Simulation summary

TiCu5Au4 [C2/m] / r²SCAN / conventional cell volume: 287.7 Å³ / number of atoms in the cell: 20
MgAl2H8 [P-3m1] / r2SCAN+rVV10 / unit cell volume (Z = 1): 134.1 Å³
Nb2PtAu [P4/mmm] / PET-OMat-S (machine-learned potential) / volume of the unit cell (Z = 1): 68.17 Å³
RbNbI6 [C2/c] / r2SCAN+rVV10 / unit cell volume: 1255 Å³ / number of formula units Z: 4
CaBi2S4 [R-3m] / HSE06+D3(BJ) / conventional cell volume (hexagonal axes): 505.9 Å³ / number of formula units Z: 3
PdAuAl2 [Pmn2_1] / r²SCAN / volume of the unit cell: 129.7 Å³ / number of formula units Z: 2 / volume per atom: 16.21 Å³
Ca2Bi2TiTa2O12 [P1] / r²SCAN / volume of the unit cell (38 atoms): 488.7 Å³ / volume per atom: 12.86 Å³
ilmenite sodium niobate / LDA / unit cell volume (hexagonal axes): 366.9 Å³ / number of formula units Z: 6